Computed values

## monoclinic IrP2 (iridium diphosphide) (P2_1/c, monoclinic)
DFT-LDA results
cell volume V: 178.8 Å³
number of atoms in the cell: 12

## rhombohedral Na2LiInBr6 (R3, rhombohedral)
DFT (PBEsol) results
cell volume V (hexagonal axes, 30 atoms): 882.7 Å³
volume per atom: 29.42 Å³

## rhombohedral BiInO3 (bismuth indate) (R3c, rhombohedral)
hybrid DFT (HSE06) results
cell volume V (hexagonal axes): 438.1 Å³
number of atoms in the cell: 30
volume per atom: 14.60 Å³

## monoclinic Ge2InSbTe5 (Cm, monoclinic)
DFT (PBE) results
cell volume V (Z = 2): 589.7 Å³

## monoclinic Cu2NCl (C2, monoclinic)
DFT (PBEsol) results
cell volume V (Z = 2): 127.8 Å³

## monoclinic InAl7N5AsP2 (Pm, monoclinic)
MACE-MPA-0 (machine-learned potential) results
cell volume V (16 atoms): 235.3 Å³

## CoZnO2 (Cm)
DFT (PBE) results
cell volume V (Z = 2): 97.31 Å³

## Ta3VPt4Al4 (P-43m)
PET-OMat-S (machine-learned potential) results
cell volume V: 218.8 Å³
number of formula units Z: 1

## cubic perovskite magnesium metastannate
DFT (r2SCAN) results
cell volume V (5 atoms): 63.15 Å³

## CaCuRuGe2 (I-4m2)
GAM results
cell volume V (10 atoms): 182.1 Å³

## monoclinic Li2Ni3RhO6 (C2/m, monoclinic)
r2SCAN+U results
cell volume V: 217.7 Å³
number of atoms in the cell: 24

## LiAuS (Cmcm)
r2SCAN+rVV10 results
cell volume V: 233.6 Å³
number of formula units Z: 4

## orthorhombic YNiPb3 (Cmmm, orthorhombic)
LAK results
cell volume V (20 atoms): 557.1 Å³

## tetragonal MnNi2Al (P4/mmm, tetragonal)
DFT (PBEsol) results
cell volume V (Z = 1): 46.74 Å³

## PbTeO3 (P21/c)
rev-vdW-DF2 results
cell volume V: 353.0 Å³
number of formula units Z: 4

## hexagonal H (hydrogen) (P6_3/mmc, hexagonal)
HSE06+D3 results
remark: doubtful: two programs disagree under rVV10
cell volume V (4 atoms): 42.77 Å³

## trigonal PbSiGe2 (P3m1, trigonal)
MACE-MPA-0 (machine-learned potential) results
cell volume V: 318.5 Å³
number of formula units Z: 3

## orthorhombic strontium hydride
r2SCAN+D4 results
cell volume V: 174.8 Å³
number of formula units Z: 4

## YCuP2 (I-4m2)
DFT (PBEsol) results
cell volume V (8 atoms): 136.2 Å³

## InHfN2F (P-6m2)
PET-MAD-S 1.6 (machine-learned potential) results
cell volume V: 69.64 Å³
number of atoms in the cell: 5

## monoclinic Al5In3P2As2Sb4 (Cm, monoclinic)
DFT (PBEsol) results
cell volume V: 864.0 Å³
number of formula units Z: 2

## trigonal Hf2VN3 (P-3m1, trigonal)
MACE-MPA-0 (machine-learned potential) results
cell volume V (Z = 2): 128.7 Å³

## orthorhombic HfCoSi2 (Cmcm, orthorhombic)
DFT (PBEsol) results
cell volume V (16 atoms): 225.6 Å³

## rhombohedral Zr2TiFe3 (R-3m, rhombohedral)
PET-OMat-S (machine-learned potential) results
cell volume V (hexagonal axes): 274.8 Å³
number of formula units Z: 3
volume per atom: 15.27 Å³

## P-copper tungsten sulfide
r2SCAN+D3(BJ) results
cell volume V: 149.8 Å³
number of formula units Z: 1

## monoclinic Ir2I5Br (Cm, monoclinic)
rVV10 results
cell volume V: 521.9 Å³
number of formula units Z: 2
volume per atom: 32.62 Å³

## triclinic Ir2WTe6 (P-1, triclinic)
r2SCAN+rVV10 results
cell volume V (Z = 2): 472.9 Å³

## cubic La6BiSe8 (Fm-3m, cubic)
MS-PBEl results
cell volume V (60 atoms): 1808 Å³

## Pd4AgHg3 (Cmmm)
DFT (r2SCAN) results
cell volume V (Z = 2): 273.8 Å³
volume per atom: 17.11 Å³

## trigonal Hg2Zn2S3Te (P3m1, trigonal)
PET-OMat-S (machine-learned potential) results
cell volume V: 204.4 Å³
number of atoms in the cell: 8

## orthorhombic Ga5Sb3Se3 (Pmm2, orthorhombic)
DFT (PBEsol) results
cell volume V: 304.2 Å³
number of atoms in the cell: 11

## Cs2CuAlCl6 (P-3m1)
DFT (PBEsol) results
cell volume V (10 atoms): 261.2 Å³